## rhodium platinum indium boride Rh<sub>2</sub>PtInB in P4/mmm, No. 123
r²SCAN results
elastic constant (C11): 353 GPa
elastic constant (C12): 141 GPa
elastic constant (C13): 130 GPa
elastic constant (C33): 398 GPa
elastic constant (C44): 47.9 GPa
elastic constant (C66): 76.9 GPa

## zirconium monogermanide in Cmcm, No. 63
r²SCAN results
elastic constant (C11): 204 GPa
elastic constant (C12): 66.4 GPa
elastic constant (C13): 114 GPa
elastic constant (C22): 279 GPa
elastic constant (C23): 66.4 GPa
elastic constant (C33): 206 GPa

## Sr2PdTeO6 in C2/m
r²SCAN results
elastic constant (C11): 159 GPa
elastic constant (C12): 64.9 GPa
elastic constant (C13): 60.5 GPa
elastic constant (C22): 234 GPa
elastic constant (C23): 126 GPa
elastic constant (C33): 262 GPa

## La4Rh3Pt in Pmm2
r²SCAN results
elastic constant (C44): 36.6 GPa
elastic constant (C55): 15.2 GPa
elastic constant (C66): 18.6 GPa

## nickel palladium boride NiPdB in Fdd2, No. 43
r²SCAN results
elastic constant (C44): 28.9 GPa
elastic constant (C55): 100 GPa
elastic constant (C66): 63.2 GPa

## BaAg8S5 in P21/m
r²SCAN results
elastic constant (C44): 12.7 GPa
elastic constant (C55): 15.2 GPa
elastic constant (C66): 17.9 GPa
elastic constant (C15): 0.4 GPa
elastic constant (C25): -0.9 GPa
elastic constant (C35): 1.9 GPa

## Pd3CuSb8 in R-3
r²SCAN results
elastic constant (C15): -1.6 GPa

## magnesium iron chromium oxide MgFeCr<sub>4</sub>O<sub>8</sub> in Cm, No. 8
r2SCAN+U results
elastic constant (C46): 24.6 GPa